Calculated properties

PdPt2Cu [Imma]; r2SCAN; elastic constant (C44) 94.1 GPa; elastic constant (C55) 52.0 GPa; elastic constant (C66) 101 GPa
BaMgRhSi [P4/nmm, no. 129]; r2SCAN; colour CIELAB (L*) 72; colour CIELAB (a*) 4; colour CIELAB (b*) 5; colour CIELAB (C*) 6